Crystal	Space group	Functional	Total spin magnetic moment with spin-orbit coupling [μB per formula unit]
intermetallic VNi₄Pt	P2₁/m	r²SCAN	1.23